First-principles data

| Compound | Symmetry | Case | Functional | Remark | Result |
|---|---|---|---|---|---|
| KLaAs | Imm2, orthorhombic | at 6 GPa | DFT-PBEsol | - | mean atomic volume 26.5 Å³ per atom |
| Pm-3m NdZn(110) on P-3m1 Ag2F(01-11) | - | - | r2SCAN+rVV10 | - | work per unit area to separate the interface into two free surfaces 3.69 J/m^2; shortest interfacial contact distance 2.07 Å; work function of NdZn minus that of Ag2F -1.38 eV |
| V6CrFe2 | P-3m1 | - | DFT-r2SCAN | - | mean atomic volume 12.6 Å³ per atom |
| FeCo8Ir2 | C2/m, monoclinic | - | DFT-r2SCAN | - | principal component of the electric field gradient at the iron site 1.29 ×10²¹ V/m² |
| Pb3SnGe4Te8 | Cm, monoclinic | - | r2SCAN, of the electrons alone, at long wavelengths | - | birefringence 0.252; refractive index (RI) 5.717 |
| VSe3 | P2_1/m, monoclinic | 600 K | r2SCAN+rVV10 | - | wavenumber below which vibrational modes carry 50% of the heat current 41 cm-1; wavenumber below which vibrational modes carry 90% of the heat current 109 cm-1 |
| SrSn4Se5 | Immm | -2% uniaxial strain along [010] | DFT-r2SCAN | - | d_max from Sr to its first coordination shell 3.112 Å; mean transverse strain ε_trans 0.185 % |
| MoNi3 | P6_3/mmc, hexagonal | - | HSEsol | - | lowest zone-center optical phonon frequency (negative if imaginary) 133.2 cm-1 |
| plutonium monosulphide (PuS) | R-3m, rhombohedral | (0001) face, outermost layer a half layer of Pu, subsurface S | DFT-r2SCAN | - | isotropic surface stress f (tensile positive) -0.3 N/m |
| stannite CCdTS | I-42m, tetragonal | self-trapped hole (STH) | DFT-r2SCAN | no self-trapped carrier was found | self-trapping energy EST 0.00 eV |
| Fe4CoPt3 | I4/mmm | - | DFT-r2SCAN | - | dNN(Fe–Co) 2.59 Å; dNN(Fe–Pt) 2.59 Å |
| Tl2PbPuSe4 | P2/m, monoclinic | - | r2SCAN+rVV10 | - | dNN(Pu–Se) 2.81 Å; dNN(Pb–Se) 3.04 Å; dNN(Tl–Se) 3.19 Å |
| LaPdCu4 | F-43m, cubic | - | DFT-r2SCAN | - | La 5d partial density of states at the Fermi level per eV per La atom 1.48; La 4f partial density of states at the Fermi level per eV per La atom 0.093; Pd 4d partial density of states at the Fermi level per eV per Pd atom 0.14; Cu 3d partial density of states at the Fermi level per eV per Cu atom 0.16 |
| BaAgP | P2_13, cubic | - | r2SCAN+rVV10 | - | single-crystal elastic constant C11 57.1 GPa; single-crystal elastic constant C12 40.9 GPa; single-crystal elastic constant C44 26.9 GPa |
| rutile germanium oxide | P4_2/mnm, tetragonal | complex of Ge-site Ga and an O vacancy | DFT-HSE06 | - | E(+/-) - E_VBM 2.99 eV; E_CBM - E(+/-) 0.75 eV |
| Tl3In2Cl2Br3 | Cm | - | PET-MAD-S 1.6 (machine-learned potential) | doubtful: the cell and its end members may not have kept one structure | E_mix (ref. Tl5Cl2Br3 and In5Cl2Br3, both C2/m) -0.776 meV per atom |